CuRuAl2 in P4/mmm
functional: PET-OMat-S (machine-learned potential)
conventional cell volume: 161.2 Å³
number of formula units Z: 3
volume per atom: 13.44 Å³

InGdS2 in R-3m
functional: MACE-MPA-0 (machine-learned potential)
cell volume V (hexagonal axes, Z = 3): 322.7 Å³

CuPt-ordered GaInSb2
functional: GGA-PBE
unit cell volume (hexagonal axes): 399.3 Å³
number of formula units Z: 3

WAlO4 in C2/m
functional: r2SCANh
unit-cell volume: 235.4 Å³
number of atoms in the cell: 24

MnPt in P4/mmm
functional: GGA-PBEsol
unit cell volume (2 atoms): 27.91 Å³

Al6RhNiW4 in P-3m1
functional: PET-OMat-S (machine-learned potential)
cell volume: 171.6 Å³
number of atoms in the cell: 12
volume per atom: 14.30 Å³

FeMnSi5 in P2_1/m
functional: r2SCAN meta-GGA
volume of the unit cell (70 atoms): 950.6 Å³
volume per atom: 13.58 Å³

Ga3Ba3Si2SbO14 in P321
functional: SevenNet-0 (machine-learned potential)
conventional cell volume (23 atoms): 337.7 Å³